Simulation summary

Formula  Space group  Case  measured  Method  Remark  Result
In2SnSe  I-42d  -  -  PET-OMAD-S (machine-learned potential)  -  softest optical mode frequency at q = 0 (negative if unstable) 31.53 cm⁻¹; linear CTE α_avg (300 K) 7.130 ppm/°C; Grüneisen parameter at 300 K 0.677; Cp at 300 K 97.24 J/(mol K); S(298.15 K) 184.08 J/(mol K)
bulk PdPb2  -  -  -  r2SCAN  -  volume change on formation from the elements -8.22 %; formation energy relative to the pure elements -64.2 kJ/mol; E(compound) − E(competing phases) -17.7 kJ/mol
Sr2MnNi3Ge4  P-4m2  -  -  r2SCAN  -  energy above hull (E_hull) 59 meV atom⁻¹; E_coh 4.09 eV/atom; density of states at the Fermi energy 0.50 per eV per atom; Sommerfeld parameter γ from the bare DOS at EF 11.7 mJ/(mol K²); D_calc 6.47 g/cm3
Cu2B2SeS3  C2  -  -  r2SCAN  -  vibrational entropy S_vib at T = 50 K 12.8 J/(mol K); vibrational entropy S_vib at T = 100 K 48.0 J/(mol K); vibrational entropy S_vib at T = 200 K 119.2 J/(mol K); vibrational entropy S_vib at T = 298 K 176.8 J/(mol K); vibrational entropy S_vib at T = 600 K 300.0 J/(mol K); vibrational entropy S_vib at T = 1000 K 398.4 J/(mol K)
La3Ag5  Fdd2  -  -  r2SCAN  -  energy above hull (E_hull) 56 meV atom⁻¹; E_coh 3.50 eV/atom; density of states at the Fermi energy 0.74 per eV per atom; Sommerfeld parameter γ from the bare DOS at EF 13.84 mJ/(mol K²); D_calc 7.71 g/cm3
KPa2S3  P6_3/mmc  -  -  r2SCAN  -  energy above hull (E_hull) 0.0 meV atom⁻¹; E_coh 5.54 eV/atom; density of states at the Fermi energy 0.53 per eV per atom; Sommerfeld parameter γ from the bare DOS at EF 7.56 mJ/(mol K²); D_calc 6.89 g/cm3; heat of formation with spin-orbit effects included -1.810 eV/atom
amorphous Hf-Si-Ti-O (cation ratio Hf:Si:Ti = 58:29:13)  -  -  -  r2SCAN+rVV10  a learned potential made the glass  vibrational contribution to the entropy at 300 K 2.19 k_B per atom; zero-point energy 79.2 meV atom⁻¹
Cd2WNbN4  P-6m2  -  -  PBEsol+DMFT  -  electronic specific heat coefficient 10.584 mJ/(mol K²)
BaMg3  Fm-3m  -  -  r2SCAN  -  energy above hull (E_hull) 82 meV atom⁻¹; E_coh 1.80 eV/atom; density of states at the Fermi energy 0.62 per eV per atom; Sommerfeld parameter γ from the bare DOS at EF 5.84 mJ/(mol K²); D_calc 2.86 g/cm3
Y5RhTe4  I4/mmm  -  -  r2SCAN+rVV10  -  energy above hull (E_hull) 67 meV atom⁻¹; E_coh 5.15 eV/atom; density of states at the Fermi energy 0.47 per eV per atom; Sommerfeld parameter γ from the bare DOS at EF 11.1 mJ/(mol K²); D_calc 6.29 g/cm3; heat of formation with spin-orbit effects included -1.386 eV/atom
SrNi2F6  P-31m  -  -  harmonic phonons (r2SCAN+U, with PBEsol+U's Born charges)  -  first phononic bandgap edge ratio f_upper/f_lower from r2SCAN+U (1 when there is no gap) 1.04; vibrational zero-point energy at the r2SCAN+U level 48.4 meV atom⁻¹; vibrational contribution to the entropy at T = 298 K from r2SCAN with a Hubbard U correction 225.9 J/(mol K); vibrational heat capacity Cv at 298 K from r2SCAN+U harmonic phonons 193.5 J/(mol K)
KAg3Au2  P6/mmm  -  -  r2SCAN, harmonic  -  first phonon band gap edge ratio from r2SCAN (upper/lower, 1 when there is no gap) 1; r2SCAN ZPE 18.6 meV atom⁻¹; r2SCAN vibrational entropy at 298 K 277.8 J/(mol K)
YZr2Ni2  I4/mmm  -  -  PBEsol+DMFT  -  electronic specific heat coefficient 10.100 mJ/(mol K²)
LaCoGeN  P4/nmm  (100) surface, 5.7 Å film  -  PBEsol+DMFT  -  electronic specific heat coefficient 17.552 mJ/(mol K²)
B2 CoAl  -  shear strain of +3% between the [001] and [110] directions  -  PBEsol+DMFT  -  electronic specific heat coefficient 2.140 mJ/(mol K²)
Hf2Mo2C3  C2/m  (110) face, film thickness 9.0 Å  -  PBEsol+DMFT  -  electronic specific heat coefficient 9.401 mJ/(mol K²)
TiIr6Zn5  Cmmm  -  -  r2SCAN  -  energy above hull (E_hull) 42 meV atom⁻¹; E_coh 4.97 eV/atom; density of states at the Fermi energy 0.37 per eV per atom; Sommerfeld parameter γ from the bare DOS at EF 10.4 mJ/(mol K²); D_calc 15.45 g/cm3; heat of formation with spin-orbit effects included -0.387 eV/atom
Li2CuNpS4  P2/m  -  -  r2SCAN  -  energy above hull (E_hull) 90 meV atom⁻¹; E_coh 4.17 eV/atom; density of states at the Fermi energy 0.18 per eV per atom; Sommerfeld parameter γ from the bare DOS at EF 3.44 mJ/(mol K²); D_calc 4.99 g/cm3; heat of formation with spin-orbit effects included -1.268 eV/atom
Rb2S5  P2_12_12_1  -  -  r2SCAN+rVV10  -  isochoric heat capacity CV at T = 50 K 73.5 J/(mol K); isochoric heat capacity CV at T = 100 K 114.1 J/(mol K); isochoric heat capacity CV at T = 200 K 147.0 J/(mol K); isochoric heat capacity CV at T = 298 K 159.6 J/(mol K); isochoric heat capacity CV at T = 600 K 170.1 J/(mol K); isochoric heat capacity CV at T = 1000 K 172.9 J/(mol K)
TbRh2Ge2  I4/mmm  -  -  r2SCAN  -  energy above hull (E_hull) 0.0 meV atom⁻¹; density of states at the Fermi energy 0.49 per eV per atom; Sommerfeld parameter γ from the bare DOS at EF 5.75 mJ/(mol K²); D_calc 9.73 g/cm3
CoIn5  I4/mcm  -  -  PBEsol+DMFT  -  electronic specific heat coefficient 8.478 mJ/(mol K²)
Ti4PbSiN2  P-6m2  -  -  PBEsol+DMFT  -  electronic specific heat coefficient 17.280 mJ/(mol K²)
La3Pd2In3  C2/m  -  -  r2SCAN  -  energy above hull (E_hull) 68 meV atom⁻¹; E_coh 4.16 eV/atom; density of states at the Fermi energy 0.59 per eV per atom; Sommerfeld parameter γ from the bare DOS at EF 11.12 mJ/(mol K²); D_calc 7.58 g/cm3
L10 NiPt  P4/mmm  -  Pt0.5Ni0.5 (alloy, disordered fcc, Fm-3m): Sommerfeld coefficient = 12.81 mJ/(mol K²) (polycrystal, disordered, low-temperature specific heat)  PBEsol+DMFT  -  electronic specific heat coefficient 13.350 mJ/(mol K²)
BaPtNiAl5  Imm2  -  -  PBEsol+DMFT  -  electronic specific heat coefficient 5.920 mJ/(mol K²)
Cs2SrZn3F12  R-3m  -  -  r2SCAN  -  energy above hull (E_hull) 25 meV atom⁻¹; E_coh 3.72 eV/atom; density of states at the Fermi energy 0.25 per eV per atom; Sommerfeld parameter γ from the bare DOS at EF 10.6 mJ/(mol K²); D_calc 4.44 g/cm3
Nb5Se8  P6_3/mmc  -  -  r2SCAN  -  energy above hull (E_hull) 0.0 meV atom⁻¹; E_coh 5.07 eV/atom; density of states at the Fermi energy 0.34 per eV per atom; Sommerfeld parameter γ from the bare DOS at EF 10.4 mJ/(mol K²); D_calc 6.53 g/cm3
CrMn6GaN2  P4/mmm  -  -  r2SCAN  -  energy above hull (E_hull) 7 meV atom⁻¹; E_coh 3.91 eV/atom; density of states at the Fermi energy 0.32 per eV per atom; Sommerfeld parameter γ from the bare DOS at EF 7.6 mJ/(mol K²); D_calc 6.33 g/cm3
CaHfPd2  P4/mmm  -  -  r2SCAN  -  energy above hull (E_hull) 0.0 meV atom⁻¹; E_coh 4.87 eV/atom; density of states at the Fermi energy 0.57 per eV per atom; Sommerfeld parameter γ from the bare DOS at EF 5.32 mJ/(mol K²); D_calc 8.85 g/cm3; heat of formation with spin-orbit effects included -0.706 eV/atom
Mo5MnRh6  Cmmm  -  -  r2SCAN  -  energy above hull (E_hull) 41 meV atom⁻¹; E_coh 5.52 eV/atom; density of states at the Fermi energy 0.55 per eV per atom; Sommerfeld parameter γ from the bare DOS at EF 15.6 mJ/(mol K²); D_calc 11.08 g/cm3
Al3AsSb2  P3m1  -  -  r2SCAN  -  S(298.15 K) 183.54 J/(mol K)
Au3VTe4  P-43m  -  -  r2SCAN  -  softest optical mode frequency at q = 0 (negative if unstable) 33.41 cm⁻¹; Grüneisen parameter at 300 K 0.659; Cp at 300 K 193.92 J/(mol K); S(298.15 K) 364.80 J/(mol K)